crystal; space group; functional; result
MoTe2(001) [P21/m]/YSF(0001) [P63/mmc] stack; -; r2SCAN+rVV10; "shortest interatomic distance across the interface 3.18 Å; interface dipole potential step ΔV -0.505 eV"
trigonal Zn4V2O9; P-3c1, #165; DFT-r2SCAN; "in-plane electron effective mass m*ab 1.4 m₀; electron effective mass along c 3.2 m₀"
Y3Au4Al4; Immm; DFT-r2SCAN; density of states at the Fermi energy 0.50 per eV per atom
orthorhombic Sr2PdSn; Amm2, #38; DFT-r2SCAN; "shear modulus 11.7 GPa; Young's modulus 31.6 GPa; lateral contraction ratio ν 0.35; density ρ 5.16 g/cm^3; inverse volume compressibility 34.8 GPa; A^U 1.0"
K2ZnSnF6; R-3; DFT-r2SCAN; "avg. Bader charge (K) 0.90 e; avg. Bader charge (Zn) 1.50 e; avg. Bader charge (Sn) 1.65 e; avg. Bader charge (F) -0.82 e"
trigonal BaLuIO6; P312, #149; r2SCAN shifted to the HSE06 gap; "photon energy at which the direct absorption coefficient reaches 1 μm⁻¹ 4.85 eV; calculated onset energy in excess of the band gap Eg 0.68 eV; photon energy at which the direct absorption coefficient reaches 10 μm⁻¹ 5.37 eV; direct optical absorption coefficient α at λ = 589 nm 0.00 per μm; ideal solar cell efficiency for a 0.5 μm thick absorber with direct absorption only 0.0 %"
monoclinic C26H30N4O9; C2, #5; r2SCAN+rVV10; atomic volume 9.0 Å3/atom
La2RhAl3; R-3m; DFT-r2SCAN; "Drude plasma frequency 3.53 eV; RMS Fermi velocity 4.39 ×10⁵ m/s; figure of merit ρ0λ 18.5 ×10⁻¹⁶ Ω m²; minimum plasma frequency 3.31 eV; highest plasma frequency ωp in any direction 3.93 eV; product of bulk resistivity and mean free path (ρ0λ) along the optimal axis 13.9 ×10⁻¹⁶ Ω m²"